## Al2InSb3 (Imm2)
MACE-MPA-0 (machine-learned potential) results
volume per atom: 31.8 Å³/atom

## SeSn3Te2 (P3m1)
r²SCAN results
volume per atom: 31.1 Å³/atom

## Br8GePb3 (R-3m)
r²SCAN+rVV10 results
volume per atom: 33.5 Å³/atom

## BiS4Ta (I4_1/a)
GAM results
volume per atom: 25.7 Å³/atom